DFT results

compound & method & longitudinal sound speed of a polycrystal [km/s] & shear sound speed of a polycrystal [km/s] & Debye temperature from the elastic constants [K] \\
\hline
gahnite (Al$_{2}$ZnO$_{4}$) & r2SCAN, from the elastic constants & 8.83 & 4.88 & 759 \\